First-principles data

Calculations on TiRh2Ni (P4/mmm) with AM05 yield a unit cell volume of 51.47 Å³ and a number of atoms in the cell of 4.
Calculations on matlockite-type BaFCl with DFT-PBEsol yield a unit cell volume (6 atoms) of 136.6 Å³ and a volume per atom of 22.76 Å³.
Calculations on AlSb (P6$_3$/mmc, No. 194) with DFT (LDA) yield a unit cell volume (Z = 2) of 89.80 Å³.
With PET-OMAD-S (machine-learned potential), we obtain for Ag$_2$MgGeS$_4$ (I-42m, No. 121) a unit cell volume (Z = 2) of 348.7 Å³ and a volume per atom of 21.79 Å³.
Calculations on zinc blende GaAs (F-43m, No. 216) with DFT-PBE yield a unit cell volume of 191.9 Å³ and a number of atoms in the cell of 8.
Calculations on InZnPd$_4$Sc$_2$ (R-3m, No. 166) with DFT-r2SCAN yield a unit cell volume (hexagonal axes) of 400.5 Å³ and a number of atoms in the cell of 24.
Calculations on CdTaNO2 (P4mm) with WC yield a unit cell volume (Z = 1) of 64.69 Å³.
With DFT (LDA), we obtain for CsHgBiF6 (P312) a unit cell volume of 194.5 Å³ and a number of formula units Z of 1.
Calculations on NiScSi$_2$ (Immm, No. 71) with DFT-r2SCAN yield a unit cell volume of 470.4 Å³ and a number of formula units Z of 8.
With PET-OMat-S (machine-learned potential), we obtain for Ta2Nb (P4/nmm) a unit cell volume of 109.6 Å³ and a number of formula units Z of 2.
Calculations on Pt$_2$La$_2$O$_7$ (Fd-3m, No. 227) with DFT-HSE06 yield a unit cell volume (Z = 8) of 1154 Å³.
With DFT-PBEsol, we obtain for ScAl3N4 (Cm) a unit cell volume of 181.5 Å³, a number of formula units Z of 2 and a volume per atom of 11.34 Å³.